DFT results

Calculations on B4 magnesium oxide with DFT-PBE yield a volume of the conventional unit cell of 48.56 Å³ and a number of formula units Z of 2.